{"compound": "Ti₂Ta₃B₆", "space_group": "Amm2", "system": "double counting: fixed, bands: pbesol, kelvin: 600", "method": "PBEsol+DMFT at 600 K with a fixed double counting, paramagnetic", "paramagnetic DMFT band gap [eV]": 0.0, "DMFT mass enhancement": 1.10, "DMFT electronic specific heat coefficient per formula unit [mJ/(mol K²)]": 5.2, "largest PM-state long-lived site magnetic moment along one axis calculated with DMFT [μ_B]": 0.10, "largest DMFT instantaneous on-site magnetic moment (z component) [μ_B]": 1.56}
{"compound": "Gd4CoCd", "space_group": "F-43m", "system": "double counting: fixed, bands: pbesol, kelvin: 600", "method": "PBEsol+DMFT at 600 K with a fixed double counting, paramagnetic", "paramagnetic DMFT band gap [eV]": 0.0, "DMFT mass enhancement": 1.03, "DMFT electronic specific heat coefficient per formula unit [mJ/(mol K²)]": 11.3, "largest PM-state long-lived site magnetic moment along one axis calculated with DMFT [μ_B]": 0.07, "largest DMFT instantaneous on-site magnetic moment (z component) [μ_B]": 1.43}
{"compound": "Al₂VO₅", "space_group": "Cmcm", "system": "double counting: following, kelvin: 600", "method": "PBEsol+DMFT at 600 K, paramagnetic", "paramagnetic DMFT band gap [eV]": 0.5, "largest PM-state long-lived site magnetic moment along one axis calculated with DMFT [μ_B]": 0.99, "largest DMFT instantaneous on-site magnetic moment (z component) [μ_B]": 1.54}
{"compound": "Sc₅Co₄Pd₆Al₄Sb", "space_group": "I4̄", "system": "double counting: fixed, bands: r2scan, kelvin: 600", "method": "r2SCAN+DMFT at 600 K with a fixed double counting, paramagnetic", "paramagnetic DMFT band gap [eV]": 0.0, "largest PM-state long-lived site magnetic moment along one axis calculated with DMFT [μ_B]": 0.55, "largest DMFT instantaneous on-site magnetic moment (z component) [μ_B]": 1.45}
{"compound": "Fe₃Co₅", "space_group": "Cmmm", "method": "r2SCAN+DMFT at 600 K with a fixed double counting, paramagnetic", "paramagnetic DMFT band gap [eV]": 0.0, "largest DMFT instantaneous on-site magnetic moment (z component) [μ_B]": 2.61, "largest PM-state long-lived site magnetic moment along one axis calculated with DMFT [μ_B]": 2.29}
{"compound": "tetragonal spinel CoV₂O₄", "system": "u: 7.8, double counting: fixed, bands: pbesol, kelvin: 600", "method": "PBEsol+DMFT at 600 K with U = 7.8 eV and a fixed double counting, paramagnetic", "paramagnetic DMFT band gap [eV]": 0.6, "largest PM-state long-lived site magnetic moment along one axis calculated with DMFT [μ_B]": 2.77, "largest DMFT instantaneous on-site magnetic moment (z component) [μ_B]": 2.81}
{"compound": "Ca₂La₄Ni₃N₆", "space_group": "I4mm", "method": "PBEsol+DMFT at 600 K with a fixed double counting, paramagnetic", "paramagnetic DMFT band gap [eV]": 0.0, "DMFT mass enhancement": 1.88, "DMFT electronic specific heat coefficient per formula unit [mJ/(mol K²)]": 49.6, "largest DMFT instantaneous on-site magnetic moment (z component) [μ_B]": 1.11, "largest PM-state long-lived site magnetic moment along one axis calculated with DMFT [μ_B]": 0.43}
{"compound": "Sr₄Ni₃C₅", "space_group": "C2/m", "method": "PBEsol+DMFT at 600 K with a fixed double counting, paramagnetic", "paramagnetic DMFT band gap [eV]": 0.0, "DMFT mass enhancement": 1.15, "DMFT electronic specific heat coefficient per formula unit [mJ/(mol K²)]": 7.8, "largest DMFT instantaneous on-site magnetic moment (z component) [μ_B]": 1.02, "largest PM-state long-lived site magnetic moment along one axis calculated with DMFT [μ_B]": 0.08}
{"compound": "Ba₃Nb₂Mo₂O₁₂", "space_group": "Fdd2", "system": "double counting: following, bands: r2scan, kelvin: 600", "method": "r2SCAN+DMFT at 600 K, paramagnetic", "paramagnetic DMFT band gap [eV]": 0.0}
{"compound": "Sr7Tc8O24", "space_group": "P-4m2", "system": "double counting: following, bands: pbesol, kelvin: 600", "method": "PBEsol+DMFT at 600 K, paramagnetic", "paramagnetic DMFT band gap [eV]": 0.0, "largest PM-state long-lived site magnetic moment along one axis calculated with DMFT [μ_B]": 2.01, "largest DMFT instantaneous on-site magnetic moment (z component) [μ_B]": 2.45}
{"compound": "CoNi₄PdB₂", "space_group": "Pmn2₁", "system": "double counting: fixed, bands: r2scan, kelvin: 600", "method": "r2SCAN+DMFT at 600 K with a fixed double counting, paramagnetic", "paramagnetic DMFT band gap [eV]": 0.0, "largest PM-state long-lived site magnetic moment along one axis calculated with DMFT [μ_B]": 0.56, "largest DMFT instantaneous on-site magnetic moment (z component) [μ_B]": 1.50}
{"compound": "V₂AsSe", "space_group": "P6̄m2", "system": "double counting: fixed, bands: r2scan, kelvin: 600", "method": "r2SCAN+DMFT at 600 K with a fixed double counting, paramagnetic", "paramagnetic DMFT band gap [eV]": 0.0, "largest PM-state long-lived site magnetic moment along one axis calculated with DMFT [μ_B]": 2.25, "largest DMFT instantaneous on-site magnetic moment (z component) [μ_B]": 2.64}
{"compound": "FeCo₇", "space_group": "Im3̄m", "system": "double counting: fixed, bands: r2scan, kelvin: 600", "method": "r2SCAN+DMFT at 600 K with a fixed double counting, paramagnetic", "paramagnetic DMFT band gap [eV]": 0.0, "largest PM-state long-lived site magnetic moment along one axis calculated with DMFT [μ_B]": 2.28, "largest DMFT instantaneous on-site magnetic moment (z component) [μ_B]": 2.60}
{"compound": "FeRhIn₆", "space_group": "Pmn2₁", "system": "double counting: fixed, bands: r2scan, kelvin: 600", "method": "r2SCAN+DMFT at 600 K with a fixed double counting, paramagnetic", "paramagnetic DMFT band gap [eV]": 0.0, "largest PM-state long-lived site magnetic moment along one axis calculated with DMFT [μ_B]": 0.78, "largest DMFT instantaneous on-site magnetic moment (z component) [μ_B]": 1.88}
{"compound": "Ta₅Mn₃", "space_group": "P4/mmm", "method": "PBEsol+DMFT at 600 K with a fixed double counting, paramagnetic", "paramagnetic DMFT band gap [eV]": 0.0, "DMFT mass enhancement": 1.13, "DMFT electronic specific heat coefficient per formula unit [mJ/(mol K²)]": 7.8, "largest DMFT instantaneous on-site magnetic moment (z component) [μ_B]": 1.78, "largest PM-state long-lived site magnetic moment along one axis calculated with DMFT [μ_B]": 0.10}
{"compound": "Ti₆Ga₂C", "space_group": "P3̄m1", "system": "double counting: fixed, bands: pbesol, kelvin: 600", "method": "PBEsol+DMFT at 600 K with a fixed double counting, paramagnetic", "paramagnetic DMFT band gap [eV]": 0.0, "DMFT mass enhancement": 1.28, "DMFT electronic specific heat coefficient per formula unit [mJ/(mol K²)]": 34.9, "DMFT persistent local moment [μ_B]": 0.24, "instantaneous local moment (DFT+DMFT) [μ_B]": 1.637}
{"compound": "NiPt7", "space_group": "Fm-3m", "method": "r2SCAN+DMFT at 600 K with a fixed double counting, paramagnetic", "paramagnetic DMFT band gap [eV]": 0.0, "DMFT mass enhancement": 1.35}
{"compound": "SrPd₂Ge₂", "space_group": "I4/mmm", "system": "u: 1.0, j: 0.12, double counting: fixed, bands: r2scan, kelvin: 600", "method": "r2SCAN+DMFT at 600 K with U = 1 eV, J = 0.12 eV and a fixed double counting, paramagnetic", "paramagnetic DMFT band gap [eV]": 0.0, "DMFT mass enhancement": 1.00, "largest PM-state long-lived site magnetic moment along one axis calculated with DMFT [μ_B]": 0.01, "largest DMFT instantaneous on-site magnetic moment (z component) [μ_B]": 0.743, "experiment": "SrPd2Ge2 (ThCr2Si2 type, I4/mmm): band gap = 0 eV (a metal, no gap)"}
{"compound": "Fe2CoSn", "space_group": "Cmcm", "system": "double counting: fixed, bands: pbesol, kelvin: 600", "method": "PBEsol+DMFT at 600 K with a fixed double counting, paramagnetic", "paramagnetic DMFT band gap [eV]": 0.0, "largest PM-state long-lived site magnetic moment along one axis calculated with DMFT [μ_B]": 2.07, "largest DMFT instantaneous on-site magnetic moment (z component) [μ_B]": 2.47}
{"compound": "NiAlO₂", "space_group": "C2/m", "system": "double counting: following, bands: pbesol, kelvin: 600", "method": "PBEsol+DMFT at 600 K, paramagnetic", "paramagnetic DMFT band gap [eV]": 1.3, "largest PM-state long-lived site magnetic moment along one axis calculated with DMFT [μ_B]": 0.99, "largest DMFT instantaneous on-site magnetic moment (z component) [μ_B]": 1.11}
{"compound": "Ca₃LaNi₂Co₂N₄", "space_group": "Cmm2", "system": "double counting: fixed, bands: r2scan, kelvin: 600", "method": "r2SCAN+DMFT at 600 K with a fixed double counting, paramagnetic", "paramagnetic DMFT band gap [eV]": 0.0, "largest PM-state long-lived site magnetic moment along one axis calculated with DMFT [μ_B]": 0.58}
{"compound": "Mn₂Co₃Si", "space_group": "P6₃/mmc", "system": "double counting: fixed, bands: r2scan, kelvin: 600", "method": "r2SCAN+DMFT at 600 K with a fixed double counting, paramagnetic", "paramagnetic DMFT band gap [eV]": 0.0, "largest PM-state long-lived site magnetic moment along one axis calculated with DMFT [μ_B]": 3.29, "largest DMFT instantaneous on-site magnetic moment (z component) [μ_B]": 3.52}
{"compound": "Ti₂Mn₂FeAl", "space_group": "Cmcm", "system": "double counting: fixed, bands: pbesol, kelvin: 600", "method": "PBEsol+DMFT at 600 K with a fixed double counting, paramagnetic", "paramagnetic DMFT band gap [eV]": 0.0, "DMFT mass enhancement": 2.47, "DMFT electronic specific heat coefficient per formula unit [mJ/(mol K²)]": 57.3, "largest PM-state long-lived site magnetic moment along one axis calculated with DMFT [μ_B]": 1.38, "largest DMFT instantaneous on-site magnetic moment (z component) [μ_B]": 2.46}
{"compound": "Fe₂Ni", "space_group": "Cmcm", "method": "PBEsol+DMFT at 600 K with a fixed double counting, paramagnetic", "paramagnetic DMFT band gap [eV]": 0.0, "largest DMFT instantaneous on-site magnetic moment (z component) [μ_B]": 2.54, "largest PM-state long-lived site magnetic moment along one axis calculated with DMFT [μ_B]": 2.14}
{"compound": "Mn₂AlC", "space_group": "P6₃/mmc", "system": "double counting: fixed, bands: r2scan, kelvin: 600", "method": "r2SCAN+DMFT at 600 K with a fixed double counting, paramagnetic", "paramagnetic DMFT band gap [eV]": 0.0, "DMFT persistent local moment [μ_B]": 1.22, "instantaneous local moment (DFT+DMFT) [μ_B]": 2.24}
{"compound": "Co₂MnAl", "space_group": "Fm3̄m", "system": "double counting: fixed, kelvin: 600", "method": "r2SCAN+DMFT at 600 K with a fixed double counting, paramagnetic", "paramagnetic DMFT band gap [eV]": 0.0, "largest PM-state long-lived site magnetic moment along one axis calculated with DMFT [μ_B]": 3.17, "largest DMFT instantaneous on-site magnetic moment (z component) [μ_B]": 3.41}
{"compound": "VCrNi₂", "space_group": "I4̄m2", "system": "double counting: fixed, bands: pbesol, kelvin: 600", "method": "PBEsol+DMFT at 600 K with a fixed double counting, paramagnetic", "paramagnetic DMFT band gap [eV]": 0.0, "largest PM-state long-lived site magnetic moment along one axis calculated with DMFT [μ_B]": 2.29, "largest DMFT instantaneous on-site magnetic moment (z component) [μ_B]": 2.90}
{"compound": "TcFe₂B", "space_group": "Cmcm", "system": "double counting: fixed, bands: pbesol, kelvin: 600", "method": "PBEsol+DMFT at 600 K with a fixed double counting, paramagnetic", "paramagnetic DMFT band gap [eV]": 0.0, "DMFT mass enhancement": 2.76, "DMFT electronic specific heat coefficient per formula unit [mJ/(mol K²)]": 57.7, "largest PM-state long-lived site magnetic moment along one axis calculated with DMFT [μ_B]": 1.08, "largest DMFT instantaneous on-site magnetic moment (z component) [μ_B]": 2.03}
{"compound": "VMn₂NiAs₂", "space_group": "Pmc2₁", "method": "PBEsol+DMFT at 600 K with a fixed double counting, paramagnetic", "paramagnetic DMFT band gap [eV]": 0.0, "largest DMFT instantaneous on-site magnetic moment (z component) [μ_B]": 3.66, "DMFT persistent local moment [μ_B]": 3.50}
{"compound": "Zr2Mo2C3", "space_group": "C2/m", "method": "r2SCAN+DMFT at 600 K with a fixed double counting, paramagnetic", "paramagnetic DMFT band gap [eV]": 0.0, "DMFT mass enhancement": 1.07, "largest DMFT instantaneous on-site magnetic moment (z component) [μ_B]": 1.73, "largest PM-state long-lived site magnetic moment along one axis calculated with DMFT [μ_B]": 0.09}
{"compound": "Fe3NiPd4Al8", "space_group": "Pm-3m", "system": "double counting: fixed, bands: pbesol, kelvin: 600", "method": "PBEsol+DMFT at 600 K with a fixed double counting, paramagnetic", "paramagnetic DMFT band gap [eV]": 0.0, "DMFT mass enhancement": 2.10, "DMFT electronic specific heat coefficient per formula unit [mJ/(mol K²)]": 46.8, "largest PM-state long-lived site magnetic moment along one axis calculated with DMFT [μ_B]": 0.80, "largest DMFT instantaneous on-site magnetic moment (z component) [μ_B]": 1.76}
{"compound": "Cu2NiSiS4", "space_group": "Fmm2", "system": "double counting: fixed, bands: r2scan, kelvin: 600", "method": "r2SCAN+DMFT at 600 K with a fixed double counting, paramagnetic", "paramagnetic DMFT band gap [eV]": 0.0, "largest PM-state long-lived site magnetic moment along one axis calculated with DMFT [μ_B]": 0.73, "largest DMFT instantaneous on-site magnetic moment (z component) [μ_B]": 1.09}